DFT results

PET-OMat-S (machine-learned potential) run on hexagonal magnesium bromide (MgBr₂) in No. 194 finished: unit cell volume (6 atoms) = 194.0 Å³
PET-OMat-S (machine-learned potential) run on tetragonal MnFeIr₂Co₂Pb₂ in No. 115 finished: unit cell volume (8 atoms) = 125.5 Å³
r2SCAN+rVV10 run on rhombohedral BaSrNCl in No. 166 finished: unit cell volume (hexagonal axes) = 596.4 Å³, number of formula units Z = 6
PBE+U run on trigonal Na₂LiFeF₆ in No. 164 finished: unit cell volume = 130.5 Å³, number of formula units Z = 1
r2SCAN run on triclinic Tl₂AgGa₃Al₄S₁₂ in No. 1 finished: unit cell volume = 522.3 Å³, number of formula units Z = 1
r2SCAN+U+rVV10 run on trigonal KNiScCl₆ in No. 149 finished: unit cell volume = 237.0 Å³, number of formula units Z = 1
vdW-DF-cx run on ferroelectric lithium tantalate in No. 161 finished: unit cell volume (hexagonal axes) = 317.4 Å³, number of formula units Z = 6, volume per atom = 10.58 Å³
r2SCAN+rVV10 run on monoclinic C₁₃H₁₈BrClO₃ in No. 4 finished: unit cell volume (72 atoms) = 668.9 Å³
r2SCAN run on tetragonal CoPt₄CuAl₂ in No. 123 finished: unit cell volume = 110.2 Å³, number of formula units Z = 1
PBEsol run on monoclinic Ta₂As₂P in No. 8 finished: unit cell volume = 356.1 Å³, number of atoms in the cell = 20
r2SCAN+SOC run on monoclinic SnSi₃Ge₃C in No. 8 finished: unit cell volume = 313.3 Å³, number of atoms in the cell = 16
BEEF-vdW run on tetragonal copper indium telluride (CuInTe₂) in No. 122 finished: unit cell volume = 515.2 Å³, number of atoms in the cell = 16